r2SCAN+U+rVV10 run on V2AgBr6 in #162 finished: total magnetic moment per atom = 0.56 μB per atom
r²SCAN run on CoLa2 in #2 finished: total magnetic moment per atom = 0.18 μB per atom
r2SCAN+rVV10 run on TiInCoS3 in #11 finished: total magnetic moment per atom = 0.00 μB per atom
r2SCAN+rVV10 run on WIrSb4C6O6F26 in #1 (remark: the magnetic order is undecided) finished: total magnetic moment per atom = 0.02 μB per atom
r2SCAN+rVV10 run on Na5O3H in #36 finished: total magnetic moment per atom = 0.00 μB per atom
r²SCAN run on AlPt6Ni2 in #136 finished: total magnetic moment per atom = 0.27 μB per atom
r2SCAN+rVV10 run on La7GeP5 in #63 finished: total magnetic moment per atom = 0.06 μB per atom
r2SCAN+U run on Pu2FrCl6 in #12 finished: total magnetic moment per atom = 1.22 μB per atom
r²SCAN run on Ga3Zr2C4 in #194 finished: total magnetic moment per atom = 0.00 μB per atom
BEEF-vdW run on Ga2PdCo2IrMn2 in #99 finished: total magnetic moment per atom = 1.20 μB per atom
r2SCAN+rVV10 run on PdNbI6 in C2/m finished: total magnetic moment per atom = 0.00 μB per atom
r2SCAN+rVV10 run on Li4Ba2InBi3 in P-4m2 finished: total magnetic moment per atom = 0.08 μB per atom
r²SCAN run on half-Heusler PdMnTe finished: total magnetic moment per atom = 0.00 μB per atom
r²SCAN run on Ca3NiPd8 in R-3m finished: total magnetic moment per atom = 0.00 μB per atom
optB86b-vdW run on silver bismuth ditelluride in #166 finished: total magnetic moment per atom = 0.00 μB per atom
r²SCAN run on Zr3Ti2Mn3 in P6/mmm finished: total magnetic moment per atom = 0.11 μB per atom
HSE06+D3 run on SnAgLa3S7 in #173 finished: total magnetic moment per atom = 0.00 μB per atom
r²SCAN run on Al8Ir4V3 in #221 finished: total magnetic moment per atom = 0.50 μB per atom
r²SCAN run on ordered SiTe0.25Se1.75 in #3 finished: total magnetic moment per atom = 0.00 μB per atom
r²SCAN run on TiCr4CuSe8 in #216 finished: total magnetic moment per atom = 0.93 μB per atom
rMS-RPBEl run on AlMnCrTi(110) surface in #216, 8.4-Å-thick slab (remark: doubtful) finished: total magnetic moment per atom = 1.18 μB per atom
r2SCAN+U run on Ba10Y5Cu15O32 in P-1 finished: total magnetic moment per atom = 0.00 μB per atom
r2SCAN+U run on MgCu5O8 in #119 finished: total magnetic moment per atom = 0.00 μB per atom
r2SCAN+U run on V10BaO17 in #15 finished: total magnetic moment per atom = 0.36 μB per atom